Simulation summary

Compound, Symmetry, Functional, Remark, Result
NbZrSc2O, "P4/mmm, no. 123", r²SCAN, -, CIE 1976 lightness 80; redness (a*) 1; colour coordinate b* 5; C*_ab 5
Ta2Zr5La3, "Pm, no. 6", r²SCAN, the magnetic order is undecided, net magnetization 0.00 μ_B/atom